crystal  symmetry  functional  result
skutterudite Ru4TbP12  -  r2SCAN  elastic constant (C11) 313 GPa; elastic constant (C12) 107 GPa; elastic constant (C44) 110 GPa
TmPS  Pnma  r2SCAN  elastic constant (C44) 48.4 GPa; elastic constant (C55) 49.4 GPa; elastic constant (C66) 52.2 GPa
Rh2Ni3Y  Cmmm  r2SCAN  elastic constant (C11) 299 GPa; elastic constant (C12) 131 GPa; elastic constant (C13) 125 GPa; elastic constant (C22) 279 GPa; elastic constant (C23) 117 GPa; elastic constant (C33) 335 GPa
Sc3Ni2IrSn3  P-62m  r2SCAN  elastic constant (C11) 205 GPa; elastic constant (C12) 86.7 GPa; elastic constant (C13) 104 GPa; elastic constant (C33) 123 GPa; elastic constant (C44) 77.1 GPa
NiZrAs  P-6m2  r2SCAN  elastic constant (C11) 308 GPa; elastic constant (C12) 153 GPa; elastic constant (C13) 94.8 GPa; elastic constant (C33) 208 GPa; elastic constant (C44) 88.1 GPa
Al3RuLa2  P63/mmc  r2SCAN  elastic constant (C11) 125 GPa; elastic constant (C12) 41.4 GPa; elastic constant (C13) 66.4 GPa; elastic constant (C33) 171 GPa; elastic constant (C44) 60.0 GPa
AlZnSc  P-6m2  r2SCAN  elastic constant (C11) 199 GPa; elastic constant (C12) 42.9 GPa; elastic constant (C13) 49.2 GPa; elastic constant (C33) 129 GPa; elastic constant (C44) 76.7 GPa
Sb3O4Cl  P2/c  r2SCAN  elastic constant (C11) 63.4 GPa; elastic constant (C12) 36.7 GPa; elastic constant (C13) 14.8 GPa; elastic constant (C22) 54.2 GPa; elastic constant (C23) 15.0 GPa; elastic constant (C33) 102 GPa